{"compound": "silver lead bismuth fluoride AgPbBiF8", "space_group": "I-4, no. 82", "method": "r2SCAN", "formation enthalpy [eV/atom]": -2.08}